Calculations on perovskite KNiF3 in Pm-3m, No. 221 (+1.5% biaxial strain in the (001) plane) with SevenNet-l3i5 (machine-learned potential) yield a strain energy of 2.789 meV per atom and a mean in-plane stress (negative in compression) of 2.145 GPa.
With MACE-MPA-0 (machine-learned potential), we obtain for In12C2P3N in P1 (+1.2% biaxial strain in the (001) plane) a strain energy of 0.989 meV per atom and a mean in-plane stress (negative in compression) of 0.602 GPa.
Calculations on half-Heusler HfPtGe (+1.2% uniaxial strain along [001]) with rSCAN yield a strain energy of 1.075 meV per atom and a σ_uniaxial (tensile > 0) of 1.512 GPa.
With GFN1-xTB (tight binding), we obtain for InAlPAs in R3m (+1% biaxial strain in the (0001) plane) a strain energy of 1.754 meV per atom and a mean in-plane stress (negative in compression) of 1.180 GPa.
Calculations on stannite Cu2CdGeSe4 in I-42m (+1.6% uniaxial strain along [100]) with r2SCAN yield a strain energy of 0.800 meV per atom and a σ_uniaxial (tensile > 0) of 0.708 GPa.
Calculations on Si3Ge2Sn in I-4m2, No. 119 (-3.6% uniaxial strain along [001], other dimensions held) with LDA yield a strain energy of 11.48 meV per atom and a σ_uniaxial (tensile > 0) of -4.441 GPa.
Calculations on FeNi9Cu2 in P4/mmm (-2.4% uniaxial strain along [001]) with EAM (force field) yield a strain energy of 2.197 meV per atom and a σ_uniaxial (tensile > 0) of -2.505 GPa.
Calculations on TiSiO4 in I-4, No. 82 (+3% biaxial strain in the (001) plane) with rigid-ion Morse (force field) yield a strain energy of 9.485 meV per atom and a mean in-plane stress (negative in compression) of 2.498 GPa.
With PET-OMat-S (machine-learned potential), we obtain for GaBP2 in P-4m2, No. 115 (+2.4% biaxial strain in the (110) plane) a strain energy of 10.79 meV per atom and a mean in-plane stress (negative in compression) of 4.430 GPa.
With r2SCAN, we obtain for Ag3As11 in Cm (-2% biaxial strain in the (001) plane) a strain energy of 4.461 meV per atom.
With r2SCAN, we obtain for CdCN2 in R-3m, No. 166 (-2.4% biaxial strain in the (0001) plane, other dimensions held) a strain energy of 10.06 meV per atom and a mean in-plane stress (negative in compression) of -4.939 GPa.
With PET-OMAD-S+D3(BJ) (machine-learned potential), we obtain for Bi2OS2 in Ibam, No. 72 (+3% shear strain between [100] and [001]) a strain energy of 1.528 meV per atom and a shearing stress of 0.802 GPa.
With r2SCAN, we obtain for CN in Pnnm, No. 58 (-0.5% biaxial strain in the (010) plane) a strain energy of 1.104 meV per atom and a mean in-plane stress (negative in compression) of -5.259 GPa.
Calculations on ordered Hf2Sc0.5Ga0.5N in P-6m2, No. 187 (+1% uniaxial strain along [1-100]) with PET-MAD-S 1.6 (machine-learned potential) yield a strain energy of 1.200 meV per atom and a σ_uniaxial (tensile > 0) of 2.341 GPa.
With r2SCAN, we obtain for BeMg2Zn2Te5 in R3m, No. 160 (+2.4% uniaxial strain along [1-100]) a strain energy of 2.876 meV per atom and a σ_uniaxial (tensile > 0) of 1.306 GPa.
With EAM (force field), we obtain for Ti3TaCo4Al4 in Pmm2, No. 25 (+1% biaxial strain in the (001) plane, other dimensions held) (remark: doubtful: it relaxed to a cell whose proportions differ from the given one's by over 8%) a strain energy of 2.532 meV per atom and a mean in-plane stress (negative in compression) of 2.649 GPa.
With PET-OMat-S (machine-learned potential), we obtain for AgZnBi in C2/m, No. 12 (+2.4% biaxial strain in the (010) plane) a strain energy of 4.399 meV per atom and a mean in-plane stress (negative in compression) of 1.202 GPa.
With rSCAN, we obtain for SrMg6Al2 in P4/mmm, No. 123 (+1.5% biaxial strain in the (001) plane, other dimensions held) a strain energy of 2.996 meV per atom and a mean in-plane stress (negative in compression) of 1.258 GPa.
Calculations on AlSb (+0.8% biaxial strain in the (110) plane) with r2SCAN yield a strain energy of 1.380 meV per atom and a mean in-plane stress (negative in compression) of 0.924 GPa.
Calculations on Ge2SiN4 in Imma, No. 74 (-1.5% biaxial strain in the (001) plane) with PET-OMAD-S (machine-learned potential) yield a strain energy of 6.290 meV per atom and a mean in-plane stress (negative in compression) of -7.252 GPa.
With PET-OMat-S (machine-learned potential), we obtain for V2TiZr2N5 in R3m (+1.5% uniaxial strain along [0001], other dimensions held) a strain energy of 2.763 meV per atom and a σ_uniaxial (tensile > 0) of 5.641 GPa.
Calculations on α-NbO2 in I4_1/a, No. 88 (-1% biaxial strain in the (001) plane) with r2SCAN yield a strain energy of 2.640 meV per atom and a mean in-plane stress (negative in compression) of -3.608 GPa.
With PET-MAD-S 1.6+D3(BJ) (machine-learned potential), we obtain for ZrO2 in P4_2/nmc, No. 137 (+2% uniaxial strain along [100]) a strain energy of 3.630 meV per atom and a σ_uniaxial (tensile > 0) of 5.063 GPa.
Calculations on TlGaSSe in P63mc (+3.6% biaxial strain in the (0001) plane) with SCAN+rVV10 yield a strain energy of 20.42 meV per atom and a mean in-plane stress (negative in compression) of 3.110 GPa.
Calculations on La3Cu in Pnma (-0.75% biaxial strain in the (001) plane) with PET-MAD-S 1.6 (machine-learned potential) yield a strain energy of 0.478 meV per atom and a mean in-plane stress (negative in compression) of -0.344 GPa.
With PBEsol, we obtain for ordered Sr0.5Ca0.5S in P4/mmm, No. 123 (-1.5% biaxial strain in the (001) plane) a strain energy of 5.793 meV per atom and a mean in-plane stress (negative in compression) of -2.408 GPa.
Calculations on CaNb2S6 in C2/m, No. 12 (-3% uniaxial strain along [100]) with PBEsol yield a strain energy of 2.742 meV per atom and a σ_uniaxial (tensile > 0) of -1.160 GPa.
Calculations on CsCl-type RuAl (+3% shear strain between [001] and [110]) with PET-MAD-S 1.6 (machine-learned potential) yield a strain energy of 4.751 meV per atom and a shearing stress of 3.793 GPa.
With r2SCAN, we obtain for CdZn3Te4 in P-4m2 (-1.6% biaxial strain in the (001) plane) a strain energy of 2.993 meV per atom and a mean in-plane stress (negative in compression) of -1.010 GPa.
With SevenNet-0+D3(BJ) (machine-learned potential), we obtain for Mg2Si in Fm-3m, No. 225 (+2% biaxial strain in the (111) plane, other dimensions held) a strain energy of 6.992 meV per atom and a mean in-plane stress (negative in compression) of 2.526 GPa.
With SevenNet-l3i5 (machine-learned potential), we obtain for beta-MgMoO4 (+4.5% uniaxial strain along [100]) a strain energy of 8.041 meV per atom and a σ_uniaxial (tensile > 0) of 4.121 GPa.
With PBEsol, we obtain for Cu2TiSe2Te in Imm2, No. 44 (+3% biaxial strain in the (001) plane) a strain energy of 6.546 meV per atom and a mean in-plane stress (negative in compression) of 1.622 GPa.